Task: estimate the SevenNet-0 (machine-learned potential) result for neutral O in an interstitial position in La2Rh3AuGa4 (space group P-4m2) (relative to the pure elements, supercell of 30 atoms).
Answer: energy of formation -1.80 eV